Q: What does r²SCAN+U give for Ni3IrO6 (R3)?
A: The largest local moment is 1.59 Bohr magnetons and the magnetization is 0.35 T.

Task: estimate the r²SCAN result for Y3Pt (Pnma).
Answer: largest local moment 0.06 Bohr magnetons, magnetization 0.06 T, abs((N_↑ − N_↓)/(N_↑ + N_↓)) at EF 15 % and min(E_non-FM) − EFM 8 meV per magnetic atom